crystal; space group; theory; remark; result
tetragonal VEuO4; I41/amd, #141; r²SCAN+rVV10; -; "volume of the conventional unit cell 330.5 Å³; number of formula units Z 4"
Ti2Cu12AlNi; Fmm2; EAM (force field); -; "volume of the conventional unit cell (64 atoms) 830.6 Å³; volume per atom 12.98 Å³"
Ga3In5S8; Cm, #8; PET-OMat-S+D3(BJ) (machine-learned potential); -; "volume of the conventional unit cell 775.6 Å³; number of formula units Z 2; volume per atom 24.24 Å³"
AlN; Fm-3m, #225; DFT (PBEsol); -; volume of the conventional unit cell (Z = 4) 66.11 Å³
In2ZnAg3; P4/mmm, #123; r2SCAN meta-GGA; -; "volume of the conventional unit cell 112.8 Å³; number of atoms in the cell 6"
AlLaK2Te4; C2/m, #12; DFT (PBE); -; "volume of the conventional unit cell (Z = 2) 575.0 Å³; volume per atom 35.94 Å³"
Ti3SnN2; P63/mmc; r2SCAN meta-GGA; -; "volume of the conventional unit cell 151.2 Å³; number of atoms in the cell 12"
Ni2LaP2; I4/mmm, #139; WC; -; volume of the conventional unit cell (Z = 2) 150.7 Å³
GaMn3N; P4/mmm, #123; r2SCAN meta-GGA; not the ground state; "volume of the conventional unit cell 62.56 Å³; number of formula units Z 1"
TeSe2; C2/m, #12; HSE06+D3(BJ); -; "volume of the conventional unit cell 179.5 Å³; number of atoms in the cell 6"
Sn2CrHf; Immm, #71; r2SCAN meta-GGA; -; "volume of the conventional unit cell (48 atoms) 977.3 Å³; volume per atom 20.36 Å³"
MgBaAs2S5; C2, #5; r²SCAN+rVV10; -; "volume of the conventional unit cell 474.5 Å³; number of atoms in the cell 18"